First-principles data

BaPuO4 in Pbcm / DFT (r2SCAN) / formation energy -3.02 eV per atom
trigonal Sr₂CaS₃ in P3̄m1 / r²SCAN+rVV10 / elastic constant (C11) 104 GPa / elastic constant (C12) 29.1 GPa / elastic constant (C13) 37.2 GPa / elastic constant (C33) 97.6 GPa / elastic constant (C44) 47.0 GPa / elastic constant (C14) 11.7 GPa
tetragonal TaO₂(101)/orthorhombic BaZnF₄(110) / r²SCAN+rVV10 (remark: this method failed a lab check: work of separation) / work of separation 1.47 J/m²
monoclinic RaSrSiS₄ in P2₁/m / r²SCAN+rVV10 shifted to the HSE06 gap / refractive index at long wavelengths 2.14 / electronic permittivity 4.59 / refractive index at 589 nm 2.21 / birefringence at long wavelengths 0.042 / birefringence at 589 nm 0.046 / Abbe number 24
triclinic Ag₃Cu₃P₂S₈ in P1 / r²SCAN+SOC / undoped Seebeck coefficient with scattering by density of states (900 K) -797 μV/K
orthorhombic Ti₃Ag₅ in Amm2 / hybrid DFT (HSE06) / density of states within about 0.4 eV of the Fermi level 0.475 states/eV per atom / spin polarisation near the Fermi level 1.15 % / shear modulus (Hill average) 33.84 GPa / Young's modulus (Hill average) 90.06 GPa / highest zone-centre vibration of the computed cell 215.1 cm⁻¹ / largest spin moment on one atom 1.339 μB
NbNi3P3 in P63/mmc / r²SCAN+rVV10 / theoretical band gap 0.00 eV
Mg3ZnSeTe3 in Cm / vdW-DF3-opt2 / theoretical smallest direct gap 1.548 eV
orthorhombic ZrAg₂ in Cmcm / DFT (r2SCAN) / Curie Weiss temperature 320 K
tetragonal ZnZr₈N₄ in I4/m / DFT-PBEsol / volume 15.8 Å³ per atom
β-zirconium monosilicide / DFT (r2SCAN) (remark: metallic, and in good metals electrons carry most of the heat) / electronic thermal conductivity by Wiedemann Franz at 300 K 55 W/(m K) / bulk over shear modulus 1.53 / longitudinal sound speed 7.07 km/s / transverse sound speed 4.18 km/s / mean sound speed 4.63 km/s / Debye temperature 530 K / minimum lattice thermal conductivity 1.3 W/(m K)
trigonal VSi₂C₃ in P3m1 / PET-OMat-S (machine-learned potential) / formation energy -0.03 eV per atom
CeCo4B4-type LuRh₄B₄ / DFT (r2SCAN) / mean Bader charge (Lu) 1.84 e / mean Bader charge (Rh) -0.36 e / mean Bader charge (B) -0.10 e
tetragonal Er₂Os₃Ga₁₀ in P4/mbm / DFT (r2SCAN) / states at the Fermi level 0.19 per eV per atom
tetragonal MnAlSi in I4mm, vacant Mn site (Va_Mn), at the chemical potential limit most favorable to the defect / r²SCAN with HSE06 band edges (remark: further charges may be stable) / formation energy with Fermi level in mid gap 1.76 eV
orthorhombic Ba₂AuSe in Pmmn / r²SCAN+rVV10 / mean phonon frequency (Ba) 79 cm-1 / mean phonon frequency (Au) 55 cm-1 / mean phonon frequency (Se) 105 cm-1
FrLaF4 in Pnma, at 300 K / DFT (r2SCAN) / frequency below which heat is carried (50%) 38 cm-1 / frequency below which heat is carried (90%) 120 cm-1
monoclinic Ag₄Zn₂F₉ in C2/c / DFT (r2SCAN) / field gradient Vzz (Zn) -1.19 ×10²¹ V/m² / field gradient's asymmetry (Zn) 0.96 / quadrupole coupling size (Zn) 3.50 MHz / highest NQR line (Zn) 0.931 MHz
tetragonal MoFeNi₂ in I4/mmm / DFT (r2SCAN) / mean Bader charge (Mo) 0.56 e / mean Bader charge (Fe) 0.21 e / mean Bader charge (Ni) -0.39 e
BaCoWO6 in C2 / r²SCAN+U / energy above hull 121 meV/atom / density 6.16 g/cm³
orthorhombic Y₆CoTe₂ in Amm2 / r²SCAN+rVV10 / net magnetic moment 0.00 μB per atom
ScHf4Ru5 in P4/mmm / DFT (r2SCAN) / states at the Fermi level per eV per atom of its element (Sc 3d) 0.22 / states at the Fermi level per eV per atom of its element (Hf 5d) 0.16 / states at the Fermi level per eV per atom of its element (Ru 4d) 0.14
InVO4 in Cmcm, Si on V's site / r²SCAN with HSE06 band edges (remark: further charges may be stable) / emission width at 300 K (electron capture at charge 0) 0.67 eV
alpha-manganese molybdate / r²SCANh / net magnetic moment 0.00 μB per atom